DFT (PBEsol) predicts that Ag3AlB8 [P6/mmm] (at the lattice parameters of Mg3AlB8) has a density of states within about 0.4 eV of the Fermi energy of 0.242 states/eV per atom.
rVV10 gives V2SSe3 [Pmm2] a density of states within about 0.4 eV of the Fermi energy of 0.418 states/eV per atom, a spin polarization near EF of -27.06 % and a maximum local spin moment of 0.918 Bohr magnetons.
DFT (PBEsol) gives Fe4Co8Al3Si [Pm-3m] a density of states within about 0.4 eV of the Fermi energy of 0.646 states/eV per atom, a spin polarization near EF of -33.68 % and a maximum local spin moment of 2.726 Bohr magnetons.
MS-B86bl gives ordered WNi3Mg0.5Zn1.5 [I4mm] a density of states within about 0.4 eV of the Fermi energy of 0.521 states/eV per atom and a mixing energy relative to WNi3Zn2 and WNi3Mg2 in the P4/mmm structure of -11.39 meV/atom.
vdW-DF3-opt1 gives Cu_{Ag} in ScPd2Ag [P4/mmm] (1-in-8 replacement) a density of states within about 0.4 eV of the Fermi energy of 0.556 states/eV per atom.
DFT (PBEsol) gives Co6Sn5Al [Cmmm] (at the lattice parameters of Co6Ga5Al) a density of states within about 0.4 eV of the Fermi energy of 0.764 states/eV per atom.
HSE06 hybrid DFT predicts that W_{Mo}⁰ in ordered W0.5Mo0.5Al [P4mm] (supercell of 32 atoms) has a density of states within about 0.4 eV of the Fermi energy of 0.365 states/eV per atom.
DFT-LDA gives Sc9Al3SO2 [P-3m1] a density of states within about 0.4 eV of the Fermi energy of 0.705 states/eV per atom.
r2SCAN meta-GGA gives a neutral Y interstitial in Y2ScGa9 [P4/mmm] (24-atom cell) a density of states within about 0.4 eV of the Fermi energy of 0.382 states/eV per atom.
DFT (PBEsol) predicts that TaCoNiGa [P4/nmm] has a density of states within about 0.4 eV of the Fermi energy of 0.638 states/eV per atom, a spin polarization near EF of -3.60 %, a maximum local spin moment of 0.761 Bohr magnetons and an energy difference ΔE with respect to the F-43m ordered configuration of -22.65 meV/atom.
DFT (PBEsol) predicts that MnAu9Cu2 [P4/mmm] (external pressure of 5 GPa) has a density of states within about 0.4 eV of the Fermi energy of 0.369 states/eV per atom, a spin polarization near EF of -28.22 % and a maximum local spin moment of 3.910 Bohr magnetons.
DFT (PBEsol) predicts that Si_{C} (next to 3 Mo and 3 Ti) in TiMo3C2N2 [P3m1] (1-in-8 replacement) has a density of states within about 0.4 eV of the Fermi energy of 0.451 states/eV per atom, a spin polarization near EF of -2.21 %, a net μ_spin per cell of 0.731 Bohr magnetons and a maximum local spin moment of 0.108 Bohr magnetons.
DFT (PBEsol) predicts that TaCr2 [Fd-3m] has a density of states within about 0.4 eV of the Fermi energy of 1.060 states/eV per atom.
r²SCAN+SOC gives La6PSb5 [C2/m] a density of states within about 0.4 eV of the Fermi energy of 0.134 states/eV per atom.
DFT-LDA predicts that W2Ti3Hf2N7 [R3m] has a density of states within about 0.4 eV of the Fermi energy of 0.449 states/eV per atom.
HSE06 hybrid DFT gives Zr6Al2P [P-62m] a density of states within about 0.4 eV of the Fermi energy of 0.570 states/eV per atom, a VRH shear modulus G of 62.21 GPa, a VRH Young's modulus of 159.9 GPa, an elastic stiffness coefficient c11 of 209.6 GPa, an elastic stiffness coefficient c12 of 54.27 GPa and an elastic stiffness coefficient c13 of 109.9 GPa.
v2-sregTM predicts that C_{i}⁰ in Ti3AuH3 [Pm-3n] (supercell of 28 atoms) has a density of states within about 0.4 eV of the Fermi energy of 0.524 states/eV per atom.
r2SCAN meta-GGA predicts that In_{Si} in Ta2Si [I4/mcm] (25% In substitution) has a density of states within about 0.4 eV of the Fermi energy of 0.539 states/eV per atom.
mBEEF gives Ta substituting for Nb (next to 13 Nb and 1 Pd) in Nb2Pd [P4/nmm] (1 in 16) a density of states within about 0.4 eV of the Fermi energy of 0.804 states/eV per atom.
HSE06+D3(BJ) gives ordered ReS1.25Se0.75 [P3m1] a density of states within about 0.4 eV of the Fermi energy of 0.574 states/eV per atom.
HSE06 hybrid DFT predicts that Sr2Co2In [Immm] (spin-unpolarized) has a density of states within about 0.4 eV of the Fermi energy of 0.564 states/eV per atom and a total energy with respect to the ferromagnetically initialised solution of 1311 meV per Co atom.
SCAN predicts that TaW3Si8 [Pmmm] has a density of states within about 0.4 eV of the Fermi energy of 0.195 states/eV per atom.
DFT (PBEsol) predicts that Zr_{Sr} in SrSb2 [P21/m] (1-in-8 replacement) has a density of states within about 0.4 eV of the Fermi energy of 0.354 states/eV per atom.
HSE12s gives Co3AuSb12 [R-3] a density of states within about 0.4 eV of the Fermi energy of 0.290 states/eV per atom.